[r2SCAN with HSE06 band edges] Ca5 Ga6 O14 in Cmc2_1, Mn atom occupying a Ga lattice site, 8b position, fractional coordinates 0.14, 0.15, 0.74, optimal growth conditions for forming the defect: E_form at the VBM (q = +4) = -2.32 eV, E_form at the VBM (q = +2) = -3.08 eV, E_form at the VBM (q = +1) = -1.49 eV, E_form at the VBM (q = -1) = 4.61 eV, E_form at the VBM (q = -2) = 10.07 eV
[r²SCAN] C2 N1 Zr3 in C2/c: ħω_p (intraband, unscreened) = 5.30 eV, ħω of the lowest plasmon = 16.02 eV, percentage of solar radiation absorbed by an opaque slab = 53 %, luminous transmittance of a 10 nm thick film = 54 %, spectral width of the indefinite-permittivity range = 0.00 eV, average imaginary part of the interband relative permittivity (800–2500 nm) = 6.9
[r2SCAN+rVV10] C7H7ClN2 in P-1: electron DOS mass m_de = 2.9 m0, effective conduction band density of states (300 K) = 1.2e+20 cm^-3, E_CB2 − E_CB1 = 0.05 eV, effective mass (holes) = 2.1 m0, hole density-of-states effective mass = 3.8 m0, hole effective density of states (Nv) at 300 K = 1.9e+20 cm^-3
[r²SCAN] F5 K4 Tl1 in I4 (remark: doubtful: the cell's symmetry or starting geometry may have kept it from a lower structure): mean nearest-neighbour distance = 2.639 Å, c-axis lattice parameter = 5.374 Å
[r²SCAN] Cu1 Fe1 La1 Ni3 in P-6m2: imaginary part of the interband dielectric function at 0.5 eV = 43, imaginary part of the interband dielectric function at 0.75 eV = 51, imaginary part of the interband dielectric function at 1 eV = 42, imaginary part of the interband dielectric function at 1.25 eV = 39, imaginary part of the interband dielectric function at 1.5 eV = 33, imaginary part of the interband dielectric function at 2 eV = 23
[SevenNet-0 (machine-learned potential)] Ag2 V1 in P6/mmm (remark: not the ground state): lowest optical-branch frequency at the BZ center (negative for an imaginary mode) = -66.81 1/cm
[GGA-PBEsol] Hf1 Mg2 O8 Sn1 Zn2 in C2/m (remark: without LO-TO splitting): highest optical phonon frequency at Γ = 669 1/cm
[r2SCAN+rVV10] Sn0.74Si0.26O2 glass (remark: a learned potential made the glass): dens. = 5.42 g/cm^3
[r2SCAN+rVV10] KDyMnSe3 in Cmcm: formation energy per atom = -1.66 eV/atom
[r2SCAN+U] V6O13 in Fmmm: first-neighbor distance r(V–O) = 1.64 Å
[r²SCAN] Co1 Gd1 Na1 O6 W1 in P2_1: maximum local moment m_max = 6.86 Bohr magnetons, spontaneous magnetization = 0.00 T, FM stabilisation energy against the most favourable competing order = -4 meV per magnetic atom
[r²SCAN] As1 Mo1 in P-6m2: imaginary part of the interband dielectric function at 3 eV = 16, imaginary part of the interband dielectric function at 5 eV = 18
[r2SCAN+U+rVV10] Rb2NaTiCl6 in Immm: Curie-Weiss temperature θ_CW = -0.50 K
[r²SCAN] InAs(001)/PdIn interface: interfacial energy σ = 0.766 J/m²
[HSE06 with spin–orbit coupling] F7 Sb2 in P2_1/m, p-type conduction: peak τ-scaled power factor σS²/τ at 300 K = 6.1 ×10¹⁰ W/(m K² s), peak τ-scaled power factor σS²/τ at 600 K = 12 ×10¹⁰ W/(m K² s), peak τ-scaled power factor σS²/τ at 900 K = 17 ×10¹⁰ W/(m K² s)
[r²SCAN] B3 Pt7 Rh1 in Cm: real relative permittivity (n² − k²) at 633 nm = -5.3, absorptive part ε_2 of the complex permittivity for 633 nm light = 19
[r²SCAN] C1 Sc3 in R-3m, (01-12)-oriented surface, Sc-terminated, with ScC beneath: out-of-plane displacement of outer scandium atoms (positive away from the slab centre) = -0.18 Å
[r2SCAN+rVV10 with HSE06 band edges] Ag2 Be1 Se4 Sn1 in I-4, antisite Ag on the Sn sublattice: unpaired-electron count n_unp at a net charge of 0 = 1, unpaired-electron count n_unp at a net charge of -2 = 1
[r2SCAN+U] As1 Mg1 Ni2 O6 in P1: average partial charge on magnesium by Bader partitioning = 1.77 e, average partial charge on nickel by Bader partitioning = 1.40 e, average partial charge on arsenic by Bader partitioning = 2.85 e, average partial charge on oxygen by Bader partitioning = -1.24 e
[r²SCAN] Ag1 Al5 Ti4 in P4/mmm: formation energy per atom = -0.38 eV/atom
[r2SCAN+rVV10] Br2 Pt1 S1 in P-1: distance to the convex hull = 89 meV per atom, atomisation energy per atom = 3.32 eV/atom, mass per unit volume = 6.31 g/cm^3, E_form (SOC) = -0.258 eV/atom
[r2SCAN+rVV10] Ca1 F8 Sb2 in C2/m, (0 0 1)-oriented surface, Sb-terminated, with F beneath, from the bulk band edges: E_vac − E_VBM = 6.98 eV
[r2SCAN+rVV10] Y5SiSe5 in C2/m: shear modulus = 44.1 GPa, Young's modulus = 109 GPa, ν = 0.23, mass per unit volume = 5.04 g/cm^3, bulk modulus of elasticity = 66.7 GPa, universal anisotropic index = 0.79
[r²SCAN] LaCoN3 in P-1 (remark: without LO-TO splitting): highest optical phonon frequency at Γ = 1809 1/cm